Calculated properties

formula & space group & system & method & remark & result \\
\hline
P63/mmc Ti3AlC2(0001) on Fm-3m PbSe(100) & - & - & r²SCAN+rVV10 & - & shortest nearest-neighbor distance across the interface 2.47 Å; dipole-induced potential shift at the interface 0.29 eV \\
Bi$_{4}$Nb$_{2}$O$_{11}$ & P$\bar{1}$, no. 2 & hole-type charge carriers & HSE06 + spin-orbit coupling & The holes are so heavy that they may hop rather than move in bands, which the calculation assumes & thermoelectric power (TEP) at 300 K with doping of 1e+18 per cubic centimetre 712 μV/K; thermoelectric power (TEP) at 300 K with doping of 1e+19 per cubic centimetre 514 μV/K; thermoelectric power (TEP) at 300 K with doping of 1e+20 per cubic centimetre 315 μV/K; thermoelectric power (TEP) at 300 K with doping of 1e+21 per cubic centimetre 113 μV/K \\
Rb$_{2}$ZrSiO$_{5}$ & Pnma, no. 62 & - & HSE06 & - & calculated energy band gap 5.3 eV \\
Zr$_{2}$Fe$_{2}$In & Cmmm, no. 65 & - & r2SCAN & - & zirconium 4d occupation number per atom 3.1; centroid of the occupied Zr 4d PDOS (E$_{F}$ = 0) -2.16 eV; iron 3d occupation number per atom 6.8; centroid of the occupied Fe 3d PDOS (E$_{F}$ = 0) -2.52 eV; indium 5s occupation number per atom 1.2; centroid of the occupied In 5s PDOS (E$_{F}$ = 0) -6.04 eV \\
Sr4ZnAl & P4/mmm & - & r2SCAN & - & principal EFG component V$_{zz}$ at the Zn site 0.31 ×10²¹ V/m²; EFG asymmetry parameter η at the Zn site 0.00; absolute value of eQV_zz/h at the zinc nucleus 0.927 MHz; highest zero-field quadrupole resonance frequency of the Zn nuclei 0.278 MHz; principal EFG component V$_{zz}$ at the Al site -1.21 ×10²¹ V/m²; EFG asymmetry parameter η at the Al site 0.00 \\
BaIr$_{2}$GaP & I4mm, no. 107 & - & r2SCAN & - & E$_{f}$ -0.9 eV atom⁻¹ \\
Sr$_{3}$Ag$_{8}$In$_{3}$ & C2/m, no. 12 & - & PBEsol & - & DOS near E$_{F}$ (about ±0.4 eV) 0.447 states/eV per atom \\
Sc$_{2}$AuGa$_{3}$ & Pmm2, no. 25 & - & r2SCAN & - & calculated E$_{gap}$ with SO coupling 0.00 eV \\